DFT results

r²SCAN predicts that Sc2Ir6B in Fm-3m has an incompressibility of 269 GPa. r²SCAN gives AgIn in Pmmn, no. 59 a L* value of 91, a CIE 1976 a* coordinate of 0.00, a b* (CIELAB color) of -1 and a CIELAB chroma C* of 1. r2SCAN+rVV10 predicts that SrPtSb in P-6m2 has a ∂Pa/∂T at constant strain at 300 K of 2.4 MPa/K, a ∂Pb/∂T at constant strain at 300 K of 2.4 MPa/K and a c-axis thermal pressure coefficient at 300 K of 2.1 MPa/K. r²SCAN predicts that Na3S6Ti2U in C2/m, no. 12 has a magnitude of ms(U) with SOC of 1.94 μ_B and a magnitude of ms(Ti) with SOC of 1.02 μ_B. HSE06+SOC gives the GaSb–AlSb heterointerface on AlP0.0625Sb0.9375(001) a CBO (second layer − the first layer) of 0.446 eV, a VBO (first layer − the second layer) of 0.461 eV, a calculated band gap Eg of the first layer of 0.568 eV and a calculated band gap Eg of the second layer of 1.48 eV. When the interface of GaSb with AlSb is measured, the conduction band offset is 0.5 eV (in size, superlattice, photoemission) and the valence band offset is 0.42 eV (in size, AlSb grown on GaSb). r²SCAN predicts that C2Hf4InMg in P-6m2, no. 187 has a mean atoms-in-molecules (AIM) charge on Mg of 1.12 e, a mean atoms-in-molecules (AIM) charge on Hf of 1.11 e, a mean atoms-in-molecules (AIM) charge on In of -0.92 e and a mean atoms-in-molecules (AIM) charge on C of -2.32 e. r²SCAN gives L12-ordered Fe3Pt an Im ε_inter at ħω = 0.5 eV of 60, an Im ε_inter at ħω = 0.75 eV of 62, an Im ε_inter at ħω = 1 eV of 29, an Im ε_inter at ħω = 1.25 eV of 23, an Im ε_inter at ħω = 1.5 eV of 21 and an Im ε_inter at ħω = 2 eV of 20. r2SCAN+rVV10 predicts that Ca5Sb6Sn2 in Pbam, no. 55 has a convex hull distance ΔE_hull of 0.0 meV per atom, an atomisation energy per atom of 3.53 eV per atom, a ρ_calc of 4.90 g/cc and a spin-orbit-corrected formation energy per atom of -0.853 eV per atom.